Calculated properties

crystal	space group	case	functional	remark	result
calcium gold zinc phosphide (Ca3Au2Zn2P4)	No. 164	-	r2SCAN meta-GGA	-	interband ε2 (0.5 eV) 13; interband ε2 (0.75 eV) 5.0; interband ε2 (1 eV) 3.6; interband ε2 (1.25 eV) 3.1; interband ε2 (1.5 eV) 2.7; interband ε2 (2 eV) 4.4
KCuCl2	R-3m	-	r2SCAN+rVV10	-	volume 33.8 Å³/atom
calcium zinc molybdenum oxide (Ca2ZnMoO6)	No. 14	electrons in the conduction band	r2SCAN + spin-orbit coupling	-	Seebeck coefficient at 300 K (doping 1e+18 per cm³) -664 μV/K; Seebeck coefficient at 300 K (doping 1e+19 per cm³) -466 μV/K; Seebeck coefficient at 300 K (doping 1e+20 per cm³) -275 μV/K; Seebeck coefficient at 300 K (doping 1e+21 per cm³) -123 μV/K
Hf-Ag-Au compound HfAg2Au	No. 139	lattice fixed to that of TiAg2Au	HSE06 hybrid DFT	doubtful: it relaxed to a cell whose proportions differ from the given one's by over 8%	density of states within about 0.2 eV of the Fermi level 0.387 states/eV per atom; mean Fermi velocity 5.730 10⁵ m/s
LaInGeS4	No. 4	F(S) center, Wyckoff position 2a at (0.01, 0.26, 0.78), chemical potentials most favourable to the defect	r2SCAN+rVV10 with HSE06 band edges	-	formation energy with Fermi level in mid gap 1.07 eV
aluminum indium selenide (AlIn2Se3)	No. 1	2D form, number of layers: 2	MACE-MPA-0+D3(BJ) (machine-learned potential)	-	cleavage energy 0.25 J/m2
ZnGa2SSe3	No. 1	-	PBEsol+D3(BJ)	-	hole mass (harmonic mean over directions) 0.293 m_e
Fd-3m La2Zr2O7(110) on F-43m TaRuSb(110)	-	-	r2SCAN+rVV10	-	work of separation 1.15 J/m²; shortest distance across 1.93 Å; interface dipole -1.47 eV
rubidium lithium vanadium oxide (Rb2LiVO4)	No. 36	-	r2SCAN meta-GGA	signs depend on the cell's orientation	electrons' part of the Pockels coefficient (r51) -1.29 pm/V; electrons' part of the Pockels coefficient (r13) -1.30 pm/V; electrons' part of the Pockels coefficient (r33) 0.68 pm/V; electrons' part of the Pockels coefficient (r23) 0.32 pm/V; electrons' part of the Pockels coefficient (r42) 0.31 pm/V
44.2In2O3·45ZnO·10.9Al2O3 glass	-	-	r2SCAN+rVV10	a learned potential made the glass; this method failed its lab check; its conductivities tend to be low	Allen-Feldman thermal conductivity (100 K) 0.446 W/(m K); Allen-Feldman thermal conductivity (150 K) 0.584 W/(m K); Allen-Feldman thermal conductivity (200 K) 0.678 W/(m K); Allen-Feldman thermal conductivity (250 K) 0.741 W/(m K); Allen-Feldman thermal conductivity (400 K) 0.837 W/(m K); Allen-Feldman thermal conductivity (500 K) 0.866 W/(m K)
Sr3TeS6	No. 12	-	r2SCAN meta-GGA	-	calculated smallest direct gap 0.237 eV
Y4Zn3Ga	R-3m	at 3 GPa	r2SCAN meta-GGA	-	volume 21.8 Å³/atom
Pt3AgB	P-6m2	-	r2SCAN meta-GGA	-	plasma frequency 6.14 eV; rms Fermi velocity 8.17 ×10⁵ m/s; resistivity times mean free path 11.1 ×10⁻¹⁶ Ω m²; lowest plasma frequency 5.28 eV; highest plasma frequency 7.57 eV; resistivity times mean free path along best axis 7.42 ×10⁻¹⁶ Ω m²
yttrium(III) telluride	No. 148	-	r2SCAN+rVV10	-	mean Bader charge (Y) 1.86 e; mean Bader charge (Te) -1.24 e
Ti-Rh-Cu compound Ti8RhCu3	No. 123	-	r2SCAN meta-GGA	-	shear modulus 65.8 GPa; Young's modulus 171 GPa; Poisson ratio 0.30; density 6.13 g/cm³; hydrostatic bulk modulus 142 GPa; universal anisotropy index 0.74
barium nickel chromium oxide (BaNiCr2O8)	No. 148	300 K	r2SCAN+U	-	frequency below which heat is carried (50%) 52 cm-1; frequency below which heat is carried (90%) 184 cm-1
chromium tetrafluoride	No. 15	-	r2SCAN+U+rVV10	-	highest phonon frequency 825 cm-1; mean phonon frequency 345 cm-1; Debye temperature of the mean phonon frequency 662 K; widest phonon gap 58 cm-1; zero point energy 64.2 meV/atom; isochoric specific heat at 298 K 0.757 J/(g K)
cesium magnesium iron chloride (CsMgFe2Cl8)	No. 2	-	r2SCAN+U+rVV10	-	field gradient Vzz (Cs) 6.50 ×10²¹ V/m²; field gradient's asymmetry (Cs) 0.87; quadrupole coupling size (Cs) 0.539 MHz; highest NQR line (Cs) 0.106 MHz; field gradient Vzz (Mg) -0.26 ×10²¹ V/m²; field gradient's asymmetry (Mg) 0.61
NiV(BO3)2	No. 2	-	r2SCAN+U	-	nearest neighbours (B–O) 1.37 Å; nearest neighbours (V–O) 1.93 Å; nearest neighbours (Ni–O) 2.07 Å
Y-Pd-Zn-Ga compound YPdZnGa2	No. 119	-	r2SCAN meta-GGA	-	interband ε2 (3 eV) 9.2; interband ε2 (5 eV) 9.0
MgCdTeS	R3m	-	r2SCAN+rVV10	-	lattice thermal conductivity in its best direction at 300 K by the Boltzmann equation in r2SCAN 7.84 W/(m K)
yttrium nickel silicide (YNi2Si3)	No. 139	-	r2SCAN meta-GGA	-	field gradient Vzz (Y) 1.56 ×10²¹ V/m²; field gradient's asymmetry (Y) 0.00
W3N on an amorphous HfO2 substrate	-	-	r2SCAN with HSE06 band edges	a learned potential made the glass; doubtful	hole barrier 3.953 eV
nickel oxide (Ni6O7)	No. 2	300 K	r2SCAN+U	-	median free path (heat carriers) 47 nm; median speed (heat carriers) 3.7 km/s; median lifetime (heat carriers) 12 ps